We ran DFT (r2SCAN) on NaIrO3 (Imma) and found that its cell volume V (20 atoms) is 217.4 Å³ and its volume per atom is 10.87 Å³.

We ran MACE-MPA-0 (machine-learned potential) on Li2CdSnTe2Se2 (Fmm2, no. 42) and found that its cell volume V (32 atoms) is 965.9 Å³.

We ran DFT (r2SCAN) on MgAl2CGe (P3m1, no. 156) and found that its cell volume V (Z = 1) is 76.61 Å³.

We ran PET-OMat-S (machine-learned potential) on Pb4S3Se (R-3m, no. 166) and found that its cell volume V (hexagonal axes) is 666.6 Å³ and its number of formula units Z is 3.

We ran r2SCAN+U on NaFe4B2N2F10 (P2_1, no. 4) and found that its cell volume V (38 atoms) is 451.1 Å³.

When Fe3Ru5Co2Ni4 (Amm2, no. 38) is calculated with DFT (PBEsol) (remark: doubtful), the cell volume V is 323.0 Å³ and the number of atoms in the cell is 28.

We ran r2SCAN+U on ZnFeVO4 (C2/m, no. 12) and found that its cell volume V (Z = 4) is 299.0 Å³.

When B1 zinc monoxide is calculated with PET-OMat-S (machine-learned potential), the cell volume V (8 atoms) is 81.78 Å³.

When Hf3Ga5 (Pmmm, no. 47) is calculated with PET-MAD-S 1.6 (machine-learned potential), the cell volume V is 140.0 Å³, the number of atoms in the cell is 8 and the volume per atom is 17.50 Å³.

When InScAl2N4 (P3m1, no. 156) is calculated with DFT (PBE), the cell volume V is 103.4 Å³ and the number of formula units Z is 1.

We ran PET-MAD-S 1.6 (machine-learned potential) on WTiSn2S8 (C2/m) and found that its cell volume V (24 atoms) is 536.9 Å³.

When CaMgS2 (R-3m, no. 166) is calculated with hybrid DFT (HSE06), the cell volume V (hexagonal axes) is 243.0 Å³ and the number of formula units Z is 3.